Computed values

Within r2SCAN+rVV10, monoclinic UBiSe4 (C2/m) is found to have an energy above hull of 45 meV/atom, a cohesive energy of 4.15 eV/atom, a density of 6.97 g/cm³ and a formation energy with spin-orbit coupling of -0.888 eV/atom.
Ca3F7 (C2/m) was studied in r2SCAN shifted to the HSE06 gap, where its refractive index at long wavelengths equals 1.63, its electronic permittivity equals 2.65, its refractive index at 589 nm equals 1.72, its birefringence at long wavelengths equals 0.437, its birefringence at 589 nm equals 0.626 and its onset of direct absorption at 1 per μm equals 3.21 eV.